Compound & Space group & Theory & Electrons per atom (filled shells, Cr 3d) & Band centre from the valence band top (filled shells, Cr 3d) [eV] & Electrons per atom (filled shells, F 2p) & Band centre from the valence band top (filled shells, F 2p) [eV] \\
\hline
monoclinic MgCrF$_{4}$ & C2/c & r2SCAN+U & 4.3 & -1.24 & 5.8 & -5.66 \\